ordered WS1.2Se0.8 (#8), atomically thin sheet, number of layers: 1 by PBE+D3(BJ) -> cleaving energy 0.54 J/m²
ReMoS2Se2 (#12), atomically thin sheet, number of layers: 2 by PBE+D3(BJ) -> cleaving energy 0.57 J/m²
alpha-PbO (P4/nmm), sheet, 3 layers by rev-vdW-DF2 -> cleaving energy 0.29 J/m²
CdCl2-type CoCl2 (R-3m), sheet, 4 layers by rVV10 -> cleaving energy 0.29 J/m²
Sn3SiS8 (C2/m), sheet, 1 layer by MACE-MPA-0+D3(BJ) (machine-learned potential) -> cleaving energy 0.36 J/m²
r-BN (#160), atomically thin sheet, number of layers: 1 by r²SCAN+rVV10 -> cleaving energy 0.36 J/m²
YCl (#166), atomically thin sheet, number of layers: 2 by r²SCAN+D3(BJ) -> cleaving energy 0.23 J/m²
HfSbCl (#156), atomically thin sheet, number of layers: 2 by PBE+D3(BJ) -> cleaving energy 0.43 J/m²
GeBrI (#156), atomically thin sheet, number of layers: 2 by LDA -> cleaving energy 0.17 J/m²
3R-WS2, atomically thin sheet, number of layers: 1 by r²SCAN+rVV10 -> cleaving energy 0.35 J/m²
PdPtSTe (R3m), sheet, 4 layers by r²SCAN+D3(BJ) -> cleaving energy 0.78 J/m²
BiInSb2Te6 (#8), atomically thin sheet, number of layers: 2 by PBE+D3(BJ) -> cleaving energy 0.46 J/m²
VSnS4 (#12), atomically thin sheet, number of layers: 1 by LDA -> cleaving energy 0.35 J/m²
NbWS2Se2 (#8), atomically thin sheet, number of layers: 2 by PBE+D3(BJ) -> cleaving energy 0.67 J/m²
GeSb2Te4 (#160), atomically thin sheet, number of layers: 1 by LDA -> cleaving energy 0.33 J/m²
LaNbN2Cl2 (#160), atomically thin sheet, number of layers: 1 by PBE+D3(BJ) -> cleaving energy 0.28 J/m²